Compound	Space group	Theory	Result
CaCu3O(PO4)3	P21/m	r2SCAN shifted to the HSE06 gap	index of refraction along b at a wavelength of 589 nm 2.14; refractive index at 589 nm for light polarized at 30° to a 1.69; refractive index at 589 nm at 42° to the c axis 3.73
gadolinium zirconium oxide (Gd2Zr2O7)	C2/m	r2SCAN shifted to the HSE06 gap	n(589 nm, E ⊥ ab) 1.88; index of refraction along b at a wavelength of 589 nm 1.90; n (E ∥ a, λ = 589 nm) 1.92
potassium gold zirconium telluride (KAuZrTe3)	P21/m	r2SCAN+rVV10 shifted to the HSE06 gap	refractive index at 589 nm for light polarized at 10° to a 3.28; index of refraction along b at a wavelength of 589 nm 3.42; refractive index at 589 nm approximately along c* 4.12
Ba3Al3N5	P-1	r2SCAN shifted to the HSE06 gap	refractive index at 589 nm for light polarized at 43° to b 2.33; refractive index at 589 nm for light polarized at 46° to a 2.40; refractive index at 589 nm at 33° to the c axis 2.51
BaSrCdSbP	Cmc21	r2SCAN+rVV10 shifted to the HSE06 gap	n (E ∥ a, λ = 589 nm) 3.55; index of refraction along b at a wavelength of 589 nm 3.55; refractive index n_c at 589 nm 3.75
sodium copper zirconium sulfide (NaCuZrS3)	Cmcm	r2SCAN shifted to the HSE06 gap	n (E ∥ a, λ = 589 nm) 3.12; index of refraction along b at a wavelength of 589 nm 2.77; refractive index n_c at 589 nm 3.38
C4H12N2O13Si6	C2/c	r2SCAN+rVV10 shifted to the HSE06 gap	refractive index at 589 nm for light polarized at 16° to a 1.55; refractive index at 589 nm at 16° to the c axis 1.56; index of refraction along b at a wavelength of 589 nm 1.57
Ra2AcTaO6	C2/m	r2SCAN shifted to the HSE06 gap	index of refraction along b at a wavelength of 589 nm 2.04; refractive index at 589 nm for light polarized at 20° to a 2.04; refractive index at 589 nm at 15° to the c axis 2.05
PbReO4F	C2/m	r2SCAN+rVV10 shifted to the HSE06 gap	index of refraction along b at a wavelength of 589 nm 1.92; n (E ∥ a, λ = 589 nm) 1.94; n(589 nm, E ⊥ ab) 1.95
potassium sodium neptunium iodide (KNa2NpI6)	R3	r2SCAN+rVV10 shifted to the HSE06 gap	real part of the refractive index at 589 nm with the electric field perpendicular to c 1.84; refractive index n_c at 589 nm 1.87
Ba2CaCu2CdO6	P4/mmm	r2SCAN shifted to the HSE06 gap	real part of the refractive index at 589 nm with the electric field perpendicular to c 3.54; refractive index n_c at 589 nm 2.37
Fe2(OH)3Cl	C2/m	r2SCAN+U shifted to the HSE06 gap	index of refraction along b at a wavelength of 589 nm 1.76; refractive index at 589 nm at 54° to the c axis 1.77; refractive index at 589 nm for light polarized at 25° to a 1.79
potassium lithium uranium oxide (KLi6UO6)	R-3m	r2SCAN+U shifted to the HSE06 gap	real part of the refractive index at 589 nm with the electric field perpendicular to c 1.83; refractive index n_c at 589 nm 1.77
MnF4	P21/c	r2SCAN+U+rVV10 shifted to the HSE06 gap	refractive index at 589 nm at 38° to the c axis 1.72; index of refraction along b at a wavelength of 589 nm 1.77; refractive index at 589 nm for light polarized at 34° to a 1.79
rubidium gold iodide (Rb5AuI4)	I4/mmm	r2SCAN+rVV10 shifted to the HSE06 gap	real part of the refractive index at 589 nm with the electric field perpendicular to c 1.86; refractive index n_c at 589 nm 1.84
Cs2RbAg3P2	R-3m	r2SCAN+rVV10 shifted to the HSE06 gap	real part of the refractive index at 589 nm with the electric field perpendicular to c 3.14; refractive index n_c at 589 nm 2.90